Calculated properties

- Zr9C (R3m): r2SCAN cell volume V (hexagonal axes, Z = 24) 5215 Å³
- Pb2ZnO3 (P-3m1): LDA cell volume V (Z = 1) 85.17 Å³
- YbP (Fm-3m): revPBE cell volume V 182.0 Å³, number of formula units Z 4
- TaMnFeRu (F-43m): r2SCAN cell volume V (Z = 4) 225.3 Å³, volume per atom 14.08 Å³
- FrPbF3 (R3c): PBEsol cell volume V (hexagonal axes) 670.5 Å³, number of formula units Z 6
- La5Rh4 (Pnma): r2SCAN cell volume V (Z = 4) 895.3 Å³
- CaYRh2 (P4/mmm): PET-OMat-S (machine-learned potential) cell volume V (4 atoms) 81.05 Å³
- HoZrN2 (R-3m): r2SCAN cell volume V (hexagonal axes, 12 atoms) 155.9 Å³, volume per atom 12.99 Å³
- chalcopyrite AgFeSe2 (I-42d): r²SCAN+rVV10 cell volume V 377.6 Å³, number of formula units Z 4
- Zr4GaC3 (P63/mmc): PBEsol cell volume V 235.2 Å³, number of formula units Z 2, volume per atom 14.70 Å³
- Hf2TiS3Se3 (Cm): r²SCAN+D3(BJ) cell volume V 408.0 Å³, number of atoms in the cell 18
- KCd4Sb3 (P4/mmm): MS0 cell volume V (8 atoms) 244.6 Å³
- LaSCl (Pnma): HISS+SOC cell volume V (12 atoms) 284.6 Å³, volume per atom 23.72 Å³
- Ti2NiSi6 (Immm): MACE-MPA-0 (machine-learned potential) cell volume V 275.8 Å³, number of formula units Z 2
- Pd4Zn (Fdd2): r2SCAN cell volume V (Z = 8) 592.0 Å³
- LaAg4Cd8 (I4/mmm): r²SCAN+rVV10 cell volume V 537.9 Å³, number of atoms in the cell 26
- Cs2HfF6 (P-3m1): r2SCAN cell volume V (Z = 1) 175.9 Å³
- AcCu3Te3 (R-3): r2SCAN cell volume V (hexagonal axes) 1120 Å³, number of formula units Z 6
- Rb2LiLuF6 (Fm-3m): PBEsol cell volume V (40 atoms) 605.1 Å³
- SrCuGe (I41md): AM05 cell volume V (12 atoms) 269.0 Å³, volume per atom 22.42 Å³
- InTlS2 (I4/mcm): r2SCAN cell volume V (Z = 4) 421.8 Å³, volume per atom 26.36 Å³
- Y4Sc3 (I4/mmm): PET-OMat-S (machine-learned potential) cell volume V 405.4 Å³, number of atoms in the cell 14
- berthierite (FeSb2S4): r²SCAN0 cell volume V 644.3 Å³, number of formula units Z 4, volume per atom 23.01 Å³
- MnV6O7 (R-3): r²SCAN+U cell volume V (hexagonal axes) 426.7 Å³, number of atoms in the cell 42